Task: estimate the r2SCAN+rVV10 result for As₂SeS₂ in P2₁/c.
Answer: vibrational Helmholtz free energy at 50 K 33 meV/atom, vibrational Helmholtz free energy at 100 K 29 meV/atom, vibrational Helmholtz free energy at 200 K 8 meV/atom, vibrational Helmholtz free energy at 298 K -23 meV/atom, vibrational Helmholtz free energy at 600 K -159 meV/atom and vibrational Helmholtz free energy at 1000 K -399 meV/atom